DFT results

SnTiO2 (space group P-6) by SevenNet-l3i5 (machine-learned potential) -> unit cell volume (Z = 3) 175.3 Å³
BaC2 (space group C2/m) by HSE06 hybrid DFT -> volume of the conventional unit cell (Z = 4) 279.3 Å³
BVO (space group Cmmm) by SevenNet-l3i5 (machine-learned potential) -> conventional cell volume (Z = 2) 155.1 Å³
Pd4Ni2Si3 (space group Amm2) by PET-OMat-S (machine-learned potential) -> volume of the conventional unit cell (18 atoms) 239.8 Å³, volume per atom 13.32 Å³